{"compound": "Cs2HgS", "space_group": "Fm-3m, #225", "method": "AFQMC on cohesion (against r2SCAN+rVV10)", "correction by AFQMC to the cohesive energy [eV per atom]": -0.13}